Compound & Space group & Theory & Zone efficiency of a planar lens at 532 nm [%] \\
\hline
NbTa$_{3}$Tl$_{2}$O$_{11}$ & C222$_{1}$, orthorhombic & Meep, on r2SCAN with the gap of HSE06 & 69 \\